First-principles data

## Mg8In3Bi2 (No. 65)
r²SCAN results
colour CIELAB (L*): 83
colour CIELAB (a*): -2
colour CIELAB (b*): -3
colour CIELAB (C*): 3

## Ag3SnF7 (R3m)
HSE06 results
remark: doubtful: it includes the strain energy of another functional's geometry
formation energy: -1.77 eV per atom